DFT results

Zn3STe2 (space group P-3m1)
functional: PET-OMAD-S (machine-learned potential)
bulk elastic modulus: 71 GPa